crystal; symmetry; method; result
Al2CoIr2; I4/mmm; DFT-r2SCAN; "cell volume V 136.7 Å³; number of atoms in the cell 10; volume per atom 13.67 Å³"
La2CuSi2; C2/m; DFT-PBEsol; "conventional cell volume (Z = 4) 437.0 Å³; volume per atom 21.85 Å³"
ordered CuAlTe1.5Se0.5; C2; PET-MAD-S 1.6 (machine-learned potential); "unit-cell volume (16 atoms) 414.0 Å³; volume per atom 25.87 Å³"
NiRhY; Imma; DFT-r2SCAN; "unit cell volume 195.6 Å³; number of formula units Z 4; volume per atom 16.30 Å³"